First-principles data

Q: What does GGA-PBEsol give for AgSnGaF6 (P312) (-3% biaxial strain in the (11-20) plane)?
A: The lowest optical phonon at the zone centre (negative if imaginary) is -35.06 cm⁻¹, the mean electronic relative permittivity is 3.186 and the long-wavelength refractive index (mean over directions) is 1.785.

Q: What does HSE give for hexagonal O3SbTl (P6_322)?
A: The calculated least direct gap is 3.26 eV, the calculated band gap with spin-orbit coupling is 3.15 eV and the calculated least direct gap with spin-orbit coupling is 3.21 eV.

Q: What does GGA-PBEsol give for orthorhombic Al4InP4Sb (Imm2)?
A: The transverse speed of sound in a polycrystal is 3.303 km/s and the elastic Debye temperature is 386.2 K.

Q: What does r2SCAN+rVV10 with HSE06 band edges give for a Sb substitutional on Ge in alpha-germanium telluride (in the growth environment that most promotes this defect) (remark: further charges may be stable)?
A: The formation energy with Fermi level in mid gap is 0.69 eV.

Task: estimate the r²SCAN result for tetragonal GeHf2O8Zr (I-42m).
Answer: volume 10.8 Å³/atom

Q: What does r²SCAN give for monoclinic GdBO3 (gadolinium borate) (C2/c)?
A: The elastic constant (C44) is 112 GPa, the elastic constant (C55) is 115 GPa, the elastic constant (C66) is 90.2 GPa, the elastic constant (C15) is 2.0 GPa, the elastic constant (C25) is -3.6 GPa and the elastic constant (C35) is 7.4 GPa.

Task: estimate the r2SCAN+U result for tetragonal FeF3 (iron(III) fluoride) (P4_2/mnm).
Answer: spin polarisation of a current along its best direction 0.00 %, largest altermagnetic splitting 0.00 eV, mean altermagnetic splitting 0.000 eV and lead of the best altermagnetic order over the best other -4.2 meV per magnetic atom

Q: What does MACE-MPA-0+D3(BJ) (machine-learned potential) give for rhombohedral As4HgIn4S (R3m)?
A: The volume is 28.4 Å³/atom.